Simulation summary

cubic MnPb2TeO6 (Fm-3m) | r²SCAN+U | crystallographic density Dx: 8.66 g/cm3 | energy relative to competing phases: 25 meV/atom [measured: density = 8.643 g/cm³ (cubic, single crystal, X-ray density)]
tetragonal Co3Cs4O8 (P-4) | r²SCAN+U | crystallographic density Dx: 4.63 g/cm3 | energy relative to competing phases: 158 meV/atom